First-principles data

Task: estimate the r²SCAN+rVV10 result for NaSrGaP2 in C2/m.
Answer: nearest neighbours (Ga–P) 2.42 Å, nearest neighbours (Na–P) 2.69 Å and nearest neighbours (Sr–P) 2.99 Å

Task: estimate the r2SCAN result for Ni3Ir7 in C2/m.
Answer: mean energy of a set of vacancies 1.62 eV

Task: estimate the r2SCAN result for the (100) surface plane of BaBiO(BO3) in Pnma (terminated by BiO3B over O, from the bulk band edges).
Answer: surface electron affinity 2.46 eV

Task: estimate the r2SCAN result for TbAl in Pbcm.
Answer: vibrational free energy (50 K) 29 meV/atom, vibrational free energy (100 K) 25 meV/atom, vibrational free energy (200 K) 4 meV/atom, vibrational free energy (298 K) -28 meV/atom, vibrational free energy (600 K) -169 meV/atom and vibrational free energy (1000 K) -415 meV/atom

Q: What does r²SCAN+rVV10 shifted to the HSE06 gap give for K3BiBr6 in P2_1/c?
A: The refractive index at long wavelengths is 1.88, the electronic permittivity is 3.55, the refractive index at 589 nm is 1.95, the birefringence at long wavelengths is 0.009, the birefringence at 589 nm is 0.010 and the Abbe number is 17.

Q: What does r2SCAN give for La8CuGe5 in I-4?
A: The field gradient Vzz (Cu) is -7.52 ×10²¹ V/m², the field gradient's asymmetry (Cu) is 0.00, the quadrupole coupling size (Cu) is 40.0 MHz and the highest NQR line (Cu) is 20.0 MHz.

Q: What does r²SCAN+rVV10 give for HgGaAlSe4 in I-4?
A: The mean Bader charge (Hg) is 0.43 e, the mean Bader charge (Ga) is 1.08 e, the mean Bader charge (Al) is 2.21 e and the mean Bader charge (Se) is -0.93 e.

Task: estimate the r2SCAN result for NdRuGe in P4/nmm.
Answer: interband ε2 (0.5 eV) 50, interband ε2 (0.75 eV) 23, interband ε2 (1 eV) 20, interband ε2 (1.25 eV) 21, interband ε2 (1.5 eV) 16 and interband ε2 (2 eV) 16

Task: estimate the r2SCAN result for Ni4RuGa5 in P4/mmm (remark: metallic, and in good metals electrons carry most of the heat).
Answer: bulk over shear modulus 2.75, longitudinal sound speed 5.43 km/s, transverse sound speed 2.69 km/s, mean sound speed 3.02 km/s, Debye temperature 389 K and minimum lattice thermal conductivity 1.1 W/(m K)

Task: estimate the GFN1-xTB (tight binding) result for Ga2AlPAs2 in Cm.
Answer: volume 22.7 Å³/atom

Task: estimate the r²SCAN with HSE06 band edges result for a tin atom occupying an indium lattice site (SnIn) in In2TeO6 (indium tellurate) in P321 (3f position, fractional coordinates 0.71, 0, 0.5).
Answer: transition level above valence band (+1/0) 3.06 eV and transition level below conduction band (+1/0) 0.02 eV

Q: What does r²SCAN+rVV10 give for CrGeTe3 (chromium germanium tritelluride) in Cmc2_1?
A: The states at Fermi level with spin-orbit coupling is 0.36 per eV per atom.

Task: estimate the r2SCAN result for Gd4Hf3O12 in P-1.
Answer: elastic constant (C11) 273 GPa, elastic constant (C12) 133 GPa, elastic constant (C13) 126 GPa, elastic constant (C22) 291 GPa, elastic constant (C23) 113 GPa and elastic constant (C33) 241 GPa

Task: estimate the r2SCAN result for Sc5Ru4Au in P4/mmm.
Answer: formation energy -0.68 eV/atom

Q: What does r²SCAN with HSE06 band edges give for the iridium vacancy (VIr) in Ir3Si5 in P2_1/c (crystallographic site 4e at (0.05, 0.25, 0.26), synthesis conditions most favoring the defect) (remark: further charges may be stable)?
A: The formation energy with Fermi level in mid gap is 1.95 eV.

Q: What does r2SCAN give for SrIrAl11 in C2/m?
A: The states at the Fermi level per eV per atom of its element (Sr 4d) is 0.31, the states at the Fermi level per eV per atom of its element (Ir 5d) is 0.35 and the states at the Fermi level per eV per atom of its element (Al 3p) is 0.23.